Calculated properties

Crystal  Symmetry  Case  Method  Remark  Result
Sc6Ga2N  Fm-3m  -  DFT-r2SCAN  -  volume 18.8 Å³ per atom
NpH2Cl8  C2/m, no. 12  -  r2SCAN+rVV10 shifted to the HSE06 gap  -  calculated onset above band gap 0.15 eV; onset of direct absorption at 10 per μm 2.71 eV; direct absorption at 589 nm 0.00 per μm; efficiency of an ideal solar cell 0.5 μm thick by direct absorption 11.7 %
ordered Mg0.75Hg0.25Se  P-43m, no. 215  Se_{i} center  r2SCAN+rVV10 with HSE06 band edges  -  emission width at 300 K (electron capture at charge +1) 0.31 eV
K2Na3I5  C2/m  -  r2SCAN+rVV10  -  energy above hull 33 meV/atom; cohesive energy 2.78 eV/atom; density 3.44 g/cm³; formation energy with spin-orbit coupling -1.513 eV/atom
TiNbAs2  P-3m1, no. 164  -  DFT-r2SCAN  -  bulk modulus 136 GPa
Ti5Mo3  Pmm2, no. 25  -  DFT-HSE06  -  formation energy -0.01 eV per atom
KCaI3  R-3  -  PET-OMat-S (machine-learned potential)  -  shear modulus (Hill average) 4.30 GPa; Young's modulus (Hill average) 11.51 GPa; elastic constant C11 18.90 GPa; elastic constant C12 10.84 GPa; elastic constant C13 8.58 GPa; elastic constant C33 15.08 GPa
Ti5Ir4Al  P4/mmm  -  DFT-r2SCAN  -  reflectance at 589 nm 44.84 %; refractive index at 589 nm 3.627; extinction coefficient at 589 nm 2.211; refractive index at 193 nm 1.346; extinction coefficient at 193 nm 2.388
BaSr3Hg4In4  Pm, no. 6  at the lattice parameters of BaSr3Zn4In4  DFT-r2SCAN  -  lowest optical phonon at the zone centre (negative if imaginary) 43.10 cm⁻¹
ordered Hf0.5Zr0.5O2  Pc, no. 7  Sr_{Hf}-W_{Hf} pair, ordered alloy  DFT-HSE06  the host may rearrange around Sr_Hf–W_Hf(+3)  net spin moment (charge +3) 1 μB
CsNaMgI4  P21/m, no. 11  -  r2SCAN+rVV10  -  mean Bader charge (Cs) 0.84 e; mean Bader charge (Na) 0.88 e; mean Bader charge (Mg) 1.65 e; mean Bader charge (I) -0.84 e
La4AuPTe2  P2/m  -  r2SCAN+rVV10  -  wavelength (dip in reflectance) 580 nm; reflectance (dip in reflectance) 21 %
InGaAlSb3  Imm2, no. 44  300 K  r2SCAN+rVV10  -  cubic forces at classical thermal displacements percent of harmonic 18; four phonon percent of heat carrying phonons scattering 18; tunnelling percent of conductivity 0.00
Mo4ZnAlC2  P-6m2, no. 187  -  DFT-r2SCAN  -  elastic constant (C11) 352 GPa; elastic constant (C12) 95.1 GPa; elastic constant (C13) 151 GPa; elastic constant (C33) 310 GPa; elastic constant (C44) 139 GPa
Zn3Te2Se  Cc, no. 9  -  GW (G0W0 from r2SCAN)  -  calculated least direct gap 2.49 eV; quasiparticle weight at valence top 0.78; quasiparticle weight at conduction bottom 0.80; calculated band gap with spin-orbit coupling 2.28 eV; calculated least direct gap with spin-orbit coupling 2.28 eV
InAl5P2As4  Cm, no. 8  at the lattice parameters of InAl5P2Sb4  evGW@r2SCAN  -  calculated smallest direct gap 1.493 eV
Sr2InRuO6  Fm-3m  -  DFT-r2SCAN  -  mean Bader basin volume (Sr) 16.7 Å³; mean Bader basin volume (In) 10.4 Å³; mean Bader basin volume (Ru) 9.4 Å³; mean Bader basin volume (O) 13.1 Å³
Y2GeAt2  R-3m, no. 166  -  r2SCAN+rVV10  -  layer electron affinity 4.11 eV; layer thickness between outermost nuclei 7.30 Å; layer strain when freed 0.0 %; layer spacing in the crystal 10.80 Å; shortest contact between layers 4.28 Å
chalcopyrite lithium gallium telluride  I-42d, no. 122  neutral V_{Ga} center  r2SCAN+rVV10  -  change of the net moment by a vacancy 1 μB
LiSr2Nb3O10  C2, no. 5  -  DFT-r2SCAN  -  hole mass (along a) 2.5 m_e; hole mass (along b) 2.5 m_e
monoclinic Ni4B3  -  N_{i} center  DFT-r2SCAN  -  binding energy of one added N atom -2.23 eV; volume that one added N atom takes up 9.0 Å³; change of the cell's net moment with one N atom added 0.00 μB
strontium dialuminate (SrAl4O7)  C2/c, no. 15  Li_{Sr} center  r2SCAN with HSE06 band edges  further charges may be stable  transition level above valence band (0/-1) 1.67 eV; transition level below conduction band (0/-1) 3.87 eV
Cs6I5  C2/m, no. 12  -  r2SCAN+rVV10  -  electrons outside the atoms per formula unit 0.42
K2FeGeTe4  I-42m, no. 121  Ga_{Fe} center, substituted fraction x = 1/4  DFT-PBEsol  doubtful: the moment doesn't fit the electron count, so bands are partly filled on this k-mesh  net spin moment of the cell 11.25 μB; largest spin moment on one atom 3.223 μB